tetragonal Cs2WBr2F4 (No. 139) was studied in r2SCAN + SOC (remark: may be wrong, to judge by measurements), where its magnetocrystalline anisotropy energy per unit volume equals -18.4 MJ/m³ and its magnetic anisotropy energy (MAE) equals -26 meV per magnetic atom. Zr3MnB7 (Cmcm) was studied in r2SCAN + SOC, where its magnetocrystalline anisotropy energy per unit volume equals 0.27 MJ/m³, its magnetic anisotropy energy (MAE) equals 0.19 meV per magnetic atom and its magnetic polarization J (spin only) equals 0.18 T. rhombohedral TaNb2VTe8 (No. 160) was studied in r2SCAN + SOC, where its magnetocrystalline anisotropy energy per unit volume equals -5.98 MJ/m³, its magnetic anisotropy energy (MAE) equals -3.0 meV per magnetic atom and its magnetic polarization J (spin only) equals 0.13 T. Within r2SCAN + SOC, tetragonal Y2ZrCo2 (No. 127) is found to have a magnetocrystalline anisotropy energy per unit volume of 0.23 MJ/m³ and a magnetic anisotropy energy (MAE) of 0.074 meV per magnetic atom. hexagonal Lu3Co11B4 (No. 191) was studied in r2SCAN + SOC, where its magnetocrystalline anisotropy energy per unit volume equals -0.67 MJ/m³, its magnetic anisotropy energy (MAE) equals -0.11 meV per magnetic atom and its magnetic polarization J (spin only) equals 0.61 T. Within r2SCAN + SOC, Ta2FeIr9 (P4/mmm) is found to have a magnetocrystalline anisotropy energy per unit volume of -5.27 MJ/m³ and a magnetic anisotropy energy (MAE) of -5.7 meV per magnetic atom. triclinic FeTeCl7 (No. 1) was studied in r2SCAN + SOC, where its magnetocrystalline anisotropy energy per unit volume equals 0.057 MJ/m³ and its magnetic anisotropy energy (MAE) equals 0.090 meV per magnetic atom. Within r2SCAN + SOC, orthorhombic Ni5Rh6Ga (No. 71) is found to have a magnetocrystalline anisotropy energy per unit volume of 2.20 MJ/m³, a magnetic anisotropy energy (MAE) of 0.19 meV per magnetic atom, an anisotropy field of 7.8 T, a magnetic hardness parameter √(K/(μ₀M_s²)) of 2.35, a theoretical (BH)_max of 99 kJ/m³ and a magnetic polarization J (spin only) of 0.71 T. TiCo2Zn (P4/mmm) was studied in r2SCAN + SOC, where its magnetocrystalline anisotropy energy per unit volume equals -0.39 MJ/m³ and its magnetic anisotropy energy (MAE) equals -0.061 meV per magnetic atom. cubic TiNbMoCo (No. 216) was studied in r2SCAN + SOC, where its magnetocrystalline anisotropy energy per unit volume equals -0.26 MJ/m³. γ-MnO(OH) (P21/c) was studied in r2SCAN + SOC, where its magnetocrystalline anisotropy energy per unit volume equals 1.52 MJ/m³ and its magnetic anisotropy energy (MAE) equals 0.32 meV per magnetic atom. Within r2SCAN + SOC, NaTiSe2 (R-3m) is found to have a magnetocrystalline anisotropy energy per unit volume of 0.11 MJ/m³ and a magnetic anisotropy energy (MAE) of 0.058 meV per magnetic atom. Within r2SCAN + SOC, rhombohedral Zn2AlCr3Se8 (No. 166) is found to have a magnetocrystalline anisotropy energy per unit volume of -0.089 MJ/m³ and a magnetic anisotropy energy (MAE) of -0.054 meV per magnetic atom. Within r2SCAN + SOC, orthorhombic Rb2Mn3S4 (No. 72) is found to have a magnetocrystalline anisotropy energy per unit volume of 0.15 MJ/m³ and a magnetic anisotropy energy (MAE) of 0.068 meV per magnetic atom. Within r2SCAN + SOC, NbMnAl2 (P4/mmm) is found to have a magnetocrystalline anisotropy energy per unit volume of 0.36 MJ/m³ and a magnetic anisotropy energy (MAE) of 0.14 meV per magnetic atom. Within r2SCAN + SOC, orthorhombic Co6NiPt5 (No. 71) is found to have a magnetocrystalline anisotropy energy per unit volume of 2.49 MJ/m³, an anisotropy field of 5.6 T, a magnetic hardness parameter √(K/(μ₀M_s²)) of 1.57, a theoretical (BH)_max of 250 kJ/m³ and a magnetic polarization J (spin only) of 1.12 T. orthorhombic Fe3Al2 (No. 43) was studied in r2SCAN + SOC, where its magnetocrystalline anisotropy energy per unit volume equals 0.49 MJ/m³, its magnetic anisotropy energy (MAE) equals 0.065 meV per magnetic atom, its anisotropy field equals 0.93 T, its magnetic hardness parameter √(K/(μ₀M_s²)) equals 0.59, its theoretical (BH)_max equals 355 kJ/m³ and its magnetic polarization J (spin only) equals 1.34 T.